DFT results

Compound; Space group; Functional; Remark; Result
La2SbTe; R3m; optB88-vdW; -; "volume of the unit cell (hexagonal axes, Z = 3) 425.9 Å³; volume per atom 35.49 Å³"
Co5TaTi6; Immm; r2SCAN meta-GGA; doubtful; "volume of the unit cell (Z = 2) 334.5 Å³; volume per atom 13.94 Å³"
LaO4Ta; C2/c; HSE06 hybrid DFT; -; "volume of the unit cell 330.2 Å³; number of formula units Z 4"
CrB-type SiZr; -; AM05; -; "volume of the unit cell 137.8 Å³; number of atoms in the cell 8; volume per atom 17.23 Å³"
Au2LiSi; Fm-3m; WC; -; "volume of the unit cell 239.5 Å³; number of atoms in the cell 16"
AgCo2Pd2Si5; P4mm; r2SCAN meta-GGA; -; volume of the unit cell (Z = 1) 132.1 Å³
TaSe3; Pnma; optB86b-vdW; -; "volume of the unit cell (Z = 4) 341.9 Å³; volume per atom 21.37 Å³"
Tl3PS4; Pnma; optB88-vdW; -; "volume of the unit cell 878.4 Å³; number of atoms in the cell 32"
Ac2Cu2O2SSe; Imma; r2SCAN meta-GGA; -; "volume of the unit cell 602.4 Å³; number of formula units Z 4"
ZnSO4·7H2O; P212121; PBE0; -; volume of the unit cell (108 atoms) 978.5 Å³
fcc Pt; -; DFT-LDA; -; "volume of the unit cell (4 atoms) 58.83 Å³; volume per atom 14.71 Å³"
Mg4OTe3; P-43m; TM; -; volume of the unit cell (8 atoms) 207.0 Å³
AsK3O3S; R3c; r2SCAN meta-GGA; -; volume of the unit cell (hexagonal axes, Z = 6) 1031 Å³
CTiV; I-4m2; DFT (PBEsol); -; volume of the unit cell (12 atoms) 143.5 Å³
CaAgIrF6; P-31c; r2SCAN meta-GGA; -; volume of the unit cell (18 atoms) 271.6 Å³
BSTe; P-1; HSE06+D3; -; volume of the unit cell (6 atoms) 166.9 Å³